Simulation summary

elemental sodium [C2/m, monoclinic] was studied in PET-OMAD-S (machine-learned potential), where its cell volume V equals 218.6 Å³, its number of atoms in the cell equals 6 and its volume per atom equals 36.44 Å³.

SrFe2As2 [I4/mmm] was studied in SevenNet-0 (machine-learned potential), where its cell volume V equals 184.1 Å³ and its number of atoms in the cell equals 10.